Simulation summary

* OPb (space group Fm-3m, cubic): N12 volume of the unit cell (Z = 4) 140.3 Å³
* Sr2ZrSnO6 (space group P4/mmm): MACE-MPA-0 (machine-learned potential) volume of the unit cell 143.1 Å³, number of formula units Z 1
* CdCu4Zr (space group F-43m, cubic): r²SCAN+rVV10 volume of the unit cell 338.7 Å³, number of atoms in the cell 24
* fluorite HfH2 (space group Fm-3m): DFT-r2SCAN volume of the unit cell (Z = 4) 103.9 Å³